When gallium-site cadmium (CdGa) in GaZnHf₄ [P4/mcc, No. 124] (on 1 of 4 sublattice sites) is calculated with DFT-r2SCAN, the substitutional energy is 1.95 eV.

When Ni₄LaP₃ [P4/mmm, No. 123] is calculated with DFT-r2SCAN, the shear modulus is 36.4 GPa, the modulus of elasticity is 100 GPa, the Poisson's ratio (μ) is 0.37, the crystallographic density D_x is 6.63 g/cm³, the K is 131 GPa and the universal anisotropic index is 0.62.

We ran r2SCAN+rVV10 on MoVTa₃Se₁₀ [R3m, No. 160] (remark: metallic, and in good metals electrons carry most of the heat) and found that its B/G is 1.62, its longitudinal wave velocity is 3.34 km s⁻¹, its v_t is 1.94 km s⁻¹, its mean sound velocity v_m is 2.16 km s⁻¹, its characteristic Debye temperature Θ is 231 K and its amorphous limit of the lattice thermal conductivity is 0.52 W/m·K.

We ran r2SCAN with HSE06 band edges on phosphorus-site silicon (SiP) in Cu₂P₇ [C2/m, No. 12] (Wyckoff 8j, (x, y, z) = (0.02, 0.25, 0.58), defect E_f minimized over growth conditions) and found that its E_f(q = 0, E_F = E_VBM) is 1.46 eV and its E_f(q = -1, E_F = E_VBM) is 1.50 eV.

When MnMg₆O₈ [Fm3̄m, No. 225] is calculated with r2SCAN+U, the vibrational free energy F_vib at T = 50 K is 77 meV/atom, the vibrational free energy F_vib at T = 100 K is 76 meV/atom, the vibrational free energy F_vib at T = 200 K is 72 meV/atom, the vibrational free energy F_vib at T = 298 K is 61 meV/atom, the vibrational free energy F_vib at T = 600 K is -5 meV/atom and the vibrational free energy F_vib at T = 1000 K is -147 meV/atom.

When Cu2GeTe2Se [Cmc21] is calculated with r2SCAN+rVV10, the zz component of the Cu electric-field-gradient tensor in its principal axis system is 1.57 ×10²¹ V/m², the quadrupole asymmetry parameter for copper is 0.19, the absolute value of the nuclear quadrupole coupling constant of copper is 8.37 MHz, the highest nuclear quadrupole resonance frequency of copper is 4.21 MHz, the zz component of the Ge electric-field-gradient tensor in its principal axis system is -7.77 ×10²¹ V/m² and the quadrupole asymmetry parameter for germanium is 0.74.

When Nb2SiSe4 [P21/c] is calculated with r2SCAN+rVV10, the E_form is -0.90 eV atom⁻¹.

When a gallium self-interstitial (Gaᵢ) in 3R-copper gallium oxide (under the most favorable growth conditions for the defect) is calculated with r2SCAN with HSE06 band edges (remark: further charges may be stable), the E_f(q = +3, E_F = E_VBM) is 2.99 eV, the E_f(q = +2, E_F = E_VBM) is 3.11 eV and the E_f(q = +1, E_F = E_VBM) is 3.91 eV.

When Ag₄Rh [I4/m, No. 87] (-2.4% [001] uniaxial strain) is calculated with DFT-PBEsol, the minimum optical phonon frequency ω_min at the Γ point (imaginary modes negative) is 114.9 cm-1.

When Al₃AgCu₂O₆ [C2/m, No. 12] is calculated with DFT-PBEsol, the static dielectric constant ε_0 is 9.9.

When CsLa3CBr6 [C2/m] is calculated with r2SCAN+rVV10, the conduction-band density-of-states effective mass is 5.9 m_e, the effective density of states for electrons at T = 300 K is 3.6e+20 cm⁻³, the CB1–CB2 separation is 0.00 eV, the effective mass of holes is 0.52 m_e, the valence band DOS mass is 1.4 m_e and the VB effective density of states at 300 K is 4e+19 cm⁻³.

When a CuNiV₂(110) slab [P4/mmm, No. 123] (slab thickness = 7.0 Å) is calculated with DFT-PBEsol, the E_vac − E_F is 4.34 eV.